First-principles data

SrAu₈Al₄ in No. 139 was studied in r2SCAN, where its average QTAIM atomic volume of Sr equals 16.4 Å³, its average QTAIM atomic volume of Au equals 23.5 Å³ and its average QTAIM atomic volume of Al equals 7.4 Å³.

Pm-3m CoAl(110) on R-3m PdCoO2(01-12) was studied in r²SCAN+rVV10, where its ideal work of separation (W_sep) equals 2.86 J/m², its d_min (film–substrate) equals 1.92 Å and its contact potential difference Φ(film) − Φ(substrate) equals -0.07 eV.

Within r²SCAN+rVV10, C₂₂H₂₆Br₂CuN₂O₄ in No. 2 is found to have a formation energy of -0.15 eV/atom.

IrPdCuGa in No. 216 (+2% biaxial strain in (001), no Poisson relaxation) was studied in WC, where its DOS within ~0.2 eV of E_F equals 0.376 states/eV per atom and its average v_F equals 5.394 10⁵ m/s.

Ca₅LaPt₆ in No. 65 was studied in r2SCAN, where its EFG V_zz (La) equals 1.50 ×10²¹ V/m², its modulus of the lanthanum nuclear quadrupole coupling e²Qq/h equals 7.45 MHz and its highest La NQR frequency equals 1.59 MHz.

YSiS₃ in No. 14 was studied in r2SCAN, where its electron band mass equals 2.00 m_0.

Zn₂GaMg in No. 51 (under uniaxial strain of +2% in the [001] direction) was studied in r2SCAN, where its lattice parameter a equals 4.027 Å, its unit cell dimension b equals 4.010 Å, its lattice parameter c equals 8.233 Å, its volumetric mass density equals 5.616 g/cc, its mean nearest-neighbour distance equals 2.745 Å and its minimum first-shell coordination distance d_min of Mg equals 2.844 Å.

GeSe₃ in No. 33 was studied in r²SCAN+rVV10, where its magnetic moment equals 0.00 μ_B/atom.

Within r2SCAN, Sc₂Zr₄In₃N₃ in No. 15 is found to have an average net Bader charge per Sc atom of 1.56 e, an average net Bader charge per Zr atom of 1.50 e, an average net Bader charge per In atom of -1.04 e and an average net Bader charge per N atom of -2.01 e.

Li₃LaBi₂ in No. 164 was studied in r²SCAN + SOC (remark: The undoped crystal's own electrons and holes change the coefficient by 10 μV/K or more up to 10¹⁹ per cm³ at 300 K, up to 10²⁰ at 600 K and up to 10²⁰ at 900 K, and the second set's often at heavier doping and lower temperature too. Those values, of which some even have their sign reversed, hang on the overlap, and on giving electrons and holes the same relaxation time. r2SCAN can close a real gap. HSE06 gives these bands no gap), where its intrinsic carrier density at 300 K equals 1.2e+19 per cm³, its intrinsic carrier density at 600 K equals 3.7e+19 per cm³ and its intrinsic carrier density at 900 K equals 7.8e+19 per cm³.

Hole-type charge carriers in ScAl₂F₉ in No. 164 was studied in HSE06 + SOC, where its Seebeck coefficient at 900 K and a carrier concentration of 1e+18 cm⁻³ equals 888 μV/K, its Seebeck coefficient at 900 K and a carrier concentration of 1e+19 cm⁻³ equals 689 μV/K, its Seebeck coefficient at 900 K and a carrier concentration of 1e+20 cm⁻³ equals 491 μV/K and its Seebeck coefficient at 900 K and a carrier concentration of 1e+21 cm⁻³ equals 292 μV/K.

Ba₄SbCl₅ in No. 71 was studied in LDA (remark: doubtful: it includes the strain energy of another functional's geometry), where its formation energy equals -2.30 eV/atom.

AlTa3(PO4)6 in R3 was studied in r2SCAN, where its vibrational Helmholtz energy A_vib at 50 K equals 96 meV/atom, its vibrational Helmholtz energy A_vib at 100 K equals 94 meV/atom, its vibrational Helmholtz energy A_vib at 200 K equals 87 meV/atom, its vibrational Helmholtz energy A_vib at 298 K equals 73 meV/atom, its vibrational Helmholtz energy A_vib at 600 K equals 2 meV/atom and its vibrational Helmholtz energy A_vib at 1000 K equals -144 meV/atom.

TiSn₂ in No. 140 was studied in r²SCAN+D3(BJ)-ATM, where its DOS within ~0.4 eV of E_F equals 0.580 states/eV per atom.

A (100)-oriented surface of cotunnite (PbCl₂) (terminated by Cl over Pb and Cl, from the bulk band edges) was studied in r²SCAN+rVV10, where its VBM depth below vacuum equals 7.59 eV.

Within r2SCAN, Ta₄Nb₃W in No. 53 is found to have a DOS at the Fermi level (SOC included) of 1.16 per eV per atom and an E_coh (SOC) of 7.10 eV/atom.

Within r²SCAN+U+rVV10, TlBaFe2Br8 in P1 is found to have an n-type DOS effective mass of 14 m_0, an effective density of states at the conduction band edge at 300 K of 1.4e+21 per cm³, an E(next same-spin CB) − E(lowest CB) of 0.02 eV, a hole effective mass of 25 m_0, an effective hole mass for density of states calculations of 9.9 m_0 and a valence-band effective DOS at 300 K of 7.9e+20 per cm³.

Within HSE06, an As substitutional on Ge in Sc₂GeTe₄ in No. 12 is found to have a transition level (+/-) above E_v of 0.62 eV and a transition level (+/-) below E_c of 0.18 eV.

Within r2SCAN, Li₂Pt₃S₄ in No. 14 is found to have an energy above the ground-state hull of 39 meV/atom, a cohesive energy per atom of 4.39 eV/atom, a volumetric mass density of 8.24 g/cc and a DFT+SOC formation energy of -0.806 eV/atom.

Pt₉Cu₂Zn in No. 123 was studied in r2SCAN, where its V/N equals 14.5 Å^3/atom.

Within r²SCAN+rVV10 shifted to the HSE06 gap, CdAt2 in P-3m1 is found to have a static refractive index n(0) of 2.50, an ε_∞ of 6.24, an optical constant n at 589 nm of 2.75, an optical birefringence (λ → ∞) of 0.020, a 589 nm birefringence of 0.011 and a direct absorption onset at α = 1 μm⁻¹ of 2.38 eV.

La₂CoSb₄ in No. 115 was studied in r²SCAN + SOC, where its μ_orb of La (spins ∥ a) equals 0.000 μ_B and its μ_orb of Co (spins ∥ a) equals 0.106 μ_B.

Within r2SCAN, Sc2Zn3Ge3 in Pmmm is found to have a small-sphere absorption in water over the 400–700 nm range of 12 μm²/μm³ and a small-sphere absorption in water over the 700–1350 nm range of 4.1 μm²/μm³.

a film of Pt₂Te₃ on AlN (0001) was studied in r2SCAN, where its specific interfacial energy equals 2.03 J/m².